Computed values

Q: What does PBE give for Ta2WC3 (I4/mmm)?
A: The cell volume V (12 atoms) is 131.6 Å³ and the volume per atom is 10.97 Å³.

Q: What does PBE give for CuPt-ordered GaAs₀.₅Sb₀.₅?
A: The cell volume V (hexagonal axes) is 329.6 Å³, the number of atoms in the cell is 12 and the volume per atom is 27.47 Å³.

Q: What does GFN1-xTB (tight binding) give for GeSi3C4 (P-4m2)?
A: The cell volume V is 92.10 Å³ and the number of formula units Z is 1.

Q: What does r2SCAN give for Cd2Hg8SeS3Te6 (Pm)?
A: The cell volume V (20 atoms) is 639.3 Å³.

Task: estimate the rev-vdW-DF2 result for CuTa₄Te₄ (Pbam).
Answer: cell volume V 923.4 Å³ and number of atoms in the cell 36

Q: What does r2SCAN give for Al₅C₃N (P6₃mc)?
A: The cell volume V is 203.2 Å³, the number of formula units Z is 2 and the volume per atom is 11.29 Å³.

Q: What does mBEEF give for L12 Mn₃Ge?
A: The cell volume V (Z = 1) is 48.85 Å³.

Q: What does LDA give for TiVSn2S8 (P-3m1)?
A: The cell volume V is 228.9 Å³ and the number of atoms in the cell is 12.

Task: estimate the PET-OMAD-S (machine-learned potential) result for CsRbBi₂S₄ (C2).
Answer: cell volume V 550.3 Å³ and number of formula units Z 2

Q: What does r2SCAN give for FePt₉Zn₂ (P4/mmm)?
A: The cell volume V (Z = 1) is 176.6 Å³.

Task: estimate the r2SCAN result for ZnGaPS (Pmn21).
Answer: cell volume V (8 atoms) 159.9 Å³ and volume per atom 19.99 Å³

Q: What does BLYP give for HfTi3C4 (P4/mmm)?
A: The cell volume V is 89.81 Å³ and the number of formula units Z is 1.

Q: What does r2SCAN give for Y4CoSe2S (P2/m)?
A: The cell volume V is 186.2 Å³ and the number of atoms in the cell is 8.

Task: estimate the HSE06 result for Na₂LaAg(BO₃)₂ (P2₁/c).
Answer: cell volume V (Z = 4) 653.3 Å³

Task: estimate the optB88-vdW result for Nb₂AuC (R-3m).
Answer: cell volume V (hexagonal axes, 12 atoms) 181.9 Å³

Q: What does r2SCAN give for Mg₃Pt₄B₃ (I-43d)?
A: The cell volume V (40 atoms) is 515.2 Å³.

Q: What does r2SCAN give for KHf₅Ta₂N₈ (P-6m2)?
A: The cell volume V is 192.6 Å³ and the number of formula units Z is 1.

Task: estimate the PBEsol result for SrSe₂ (Pnnm).
Answer: cell volume V (Z = 2) 194.3 Å³ and volume per atom 32.39 Å³

Task: estimate the r2SCAN result for MnNb31N32 (Pm-3m).
Answer: cell volume V (64 atoms) 682.2 Å³ and volume per atom 10.66 Å³

Task: estimate the r2SCAN result for Ag₂ScGaSSe₃ (P1).
Answer: cell volume V (8 atoms) 202.5 Å³ and volume per atom 25.31 Å³

Task: estimate the r2SCAN result for Ti3CuAg2S8 (R-3m).
Answer: cell volume V (hexagonal axes, Z = 3) 814.0 Å³

Task: estimate the rVV10 result for Heusler Ru2MnSi (Fm-3m).
Answer: cell volume V (Z = 4) 209.9 Å³

Q: What does r2SCAN+rVV10 give for CdGaAsS (R3m)?
A: The cell volume V (hexagonal axes) is 283.6 Å³ and the number of atoms in the cell is 12.

Q: What does AM05 give for V2TiMoSi4 (Pmm2)?
A: The cell volume V (Z = 1) is 108.7 Å³ and the volume per atom is 13.59 Å³.

Q: What does r2SCAN give for Heusler MnCoGa2 (Fm-3m)?
A: The cell volume V (Z = 4) is 206.6 Å³ and the volume per atom is 12.91 Å³.

Task: estimate the MACE-MPA-0 (machine-learned potential) result for Cs3AgO (P63/mmc).
Answer: cell volume V 417.4 Å³ and number of formula units Z 2

Q: What does SevenNet-l3i5 (machine-learned potential) give for CuGaS₂ (P6₃/mmc)?
A: The cell volume V is 159.1 Å³, the number of formula units Z is 2 and the volume per atom is 19.88 Å³.

Task: estimate the LAK result for GaAlAsSb (R3m).
Answer: cell volume V (hexagonal axes) 328.2 Å³ and number of atoms in the cell 12

Task: estimate the PBE result for AgTaO₃ (P4/mbm).
Answer: cell volume V 125.0 Å³ and number of atoms in the cell 10

Task: estimate the PBEsol result for In₃NAs₂ (Imm2).
Answer: cell volume V (12 atoms) 278.5 Å³ and volume per atom 23.21 Å³

Task: estimate the WC result for MnP-type PdSi.
Answer: cell volume V (8 atoms) 118.1 Å³

Task: estimate the PBEsol result for Ba₂AgCu₂ (R-3m).
Answer: cell volume V (hexagonal axes) 481.3 Å³ and number of atoms in the cell 15